DFT results

| crystal | symmetry | system | functional | remark | result | measured |
|---|---|---|---|---|---|---|
| Sn5GeSi10 | P2 | - | HSE06 | - | theoretical energy band gap 0.48 eV | - |
| BeMnPt | P4/nmm | - | r2SCAN | - | magnetic moment per atom 0.00 μB per atom | - |
| AsCoO4 | P3121 | - | r²SCAN+U | - | density 3.81 g/cm3; energy above the lowest-energy combination of other phases 102 meV atom⁻¹ | - |
| fluorite EuF2 | - | - | PBE | - | modulus of rigidity 29 GPa; Young's modulus of elasticity 76 GPa | shear modulus 30.79 GPa (fluorite, single crystal, 300 K, Hill average of single-crystal constants, ultrasonic pulse) |
| frankdicksonite (BaF2) | - | - | PBEsol | - | lowest optical phonon frequency at Γ (imaginary shown as negative) 182.1 cm-1; average ε∞ 2.416; orientation-averaged phonon thermal conductivity at 300 K 6.648 W/m·K; Tr(κL)/3 at 300 K with zero isotopic mass variance 6.663 W/m·K; static refractive index n(0) averaged over directions 1.554; optical birefringence (extraordinary minus ordinary) 0.000 | electronic permittivity 2.18, thermal conductivity 12 W/(m K), refractive index 1.46 (at 588 nm) |
| BeF6RbY | P21/m | temperature: 300 | Boltzmann equation in PET-MAD, on a structure that the potential relaxed and DFT didn't | - | relative coherence contribution to the lattice thermal conductivity at 300 K (BTE, machine-learned potential) 18 %; MLIP-BTE ratio of four-phonon to total scattering for heat-conducting modes at T = 300 K 11 %; phonon MFP at 50% of cumulative κL at 300 K from the Boltzmann transport equation with an MLIP 14.8 nm | - |
| BN | F-43m | under 4 GPa | PBEsol | - | average electron effective mass 0.38 mₑ | - |
| perovskite KNiF3 | Pm-3m | - | HSE06 | - | theoretical Eg^dir 6.21 eV | band gap 6.2 eV (cubic perovskite, approximate value) |
| Mn3Ru | Fm-3m | - | r2SCAN | - | modulus of rigidity 49 GPa; Young's modulus of elasticity 130 GPa | - |
| AlF6KLiRb | F-43m | - | PBE | - | average volume per atom 13.4 Å³ per atom | - |
| KO5Sr2Ta | Immm | - | r²SCAN+rVV10 | - | average volume per atom 15.7 Å³ per atom | - |
| demicheleite-(Cl) (BiSCl) | Pnma | - | r²SCAN+rVV10 | - | density 5.95 g/cm3; energy above the lowest-energy combination of other phases -36 meV atom⁻¹; atomization energy per atom 3.14 eV atom⁻¹ | density 6.04 g/cm³ (298 K, X-ray) |
| AsCaCo | Pnma | - | r2SCAN | - | average volume per atom 19.3 Å³ per atom | - |
| AuLuTe2 | P-421m | - | r2SCAN | - | high-frequency relative permittivity 12.77; frequency of the lowest-lying optic mode at the zone centre 7 cm-1; frequency of the highest phonon mode 162 cm-1 | - |
| CdNa2Se2 | P3m1 | - | HSE06 | - | theoretical Eg^dir 1.47 eV | - |
| hcp Hf | P63/mmc | - | LDA | without LO-TO splitting | ω_max(Γ) 113 cm-1 | - |
| Ba6Mo3O11 | Immm | - | r²SCAN+U | - | density 6.42 g/cm3; energy above the lowest-energy combination of other phases 36 meV atom⁻¹; DOS(EF) 0.09 per eV per atom | - |
| MnIrF6 | P-1 | transition: Néel | PBE force theorem | - | Curie–Weiss temperature from the magnetic force theorem 262 K | - |
| NO2SrTa | Ima2 | - | G0W0 with spin-orbit coupling | - | theoretical energy band gap 2.68 eV | NO2SrTa (perovskite, I4/mcm): optical gap 2.1 eV (powder, from absorption onset wavelength, diffuse reflectance) |
| N2VW | Imm2 | - | PBE | - | density of electronic states g(E) within roughly 0.2 eV on either side of the Fermi level 0.520 states/eV per atom; average band velocity magnitude at EF 3.876 10⁵ m/s | - |
| LuOF | R-3m | - | MS2 | doubtful: it includes the strain energy of another functional's geometry | formation enthalpy -3.88 eV atom⁻¹ | - |
| CrO5VZn | C2/c | - | r²SCAN+U | - | maximum local moment m_max 2.42 μ_B; μ_0M_s 0.00 T; energy gain of the FM state over the most stable alternative spin configuration -2.9 meV per magnetic atom | - |
| AuBa3FeO4 | I4/mcm | - | r2SCAN | - | density 6.75 g/cm3; energy above the lowest-energy combination of other phases 284 meV atom⁻¹; atomization energy per atom 4.80 eV atom⁻¹ | - |
| O12S3TcV | R3 | - | r2SCAN | - | magnetic moment per atom 0.00 μB per atom | - |
| BeNSSc | P63mc | - | r²SCAN+rVV10 | - | average volume per atom 13.3 Å³ per atom | - |
| (H3O)H2SO4(HSO4)·H2O | P1 | - | r2SCAN | - | theoretical Eg^dir 6.42 eV | - |
| FeGdNi4 | P-6m2 | - | r2SCAN | - | magnetic moment per atom 0.45 μB per atom | FeGdNi4 (P6/mmm): saturation moment per atom 0.542 μB |
| Se2SnSr | Pm | - | r²SCAN+rVV10 | - | magnetic moment per atom 0.00 μB per atom | - |
| GeHg3S4Se | P1 | - | HSE06 | - | theoretical energy band gap 1.75 eV | - |
| Cu2O6TcZn | P-1 | - | r²SCAN+rVV10 | - | theoretical energy band gap 0.00 eV | - |
| B2NP | P3m1 | - | PET-OMat-S (machine-learned potential) | - | formation enthalpy -0.28 eV atom⁻¹ | - |
| B6HfNaRe | R3m | - | a learned potential, on a structure that the potential relaxed and DFT didn't | - | mean atomic volume of the structure optimised with a machine-learned potential and not with DFT 9.19 Å³ per atom; energy of formation ΔEf from a machine-learned interatomic potential at the geometry optimized with that potential rather than DFT -0.346 eV atom⁻¹; MLIP energy above competing phases (MLIP-relaxed structure, no DFT relaxation) 168 meV atom⁻¹ | - |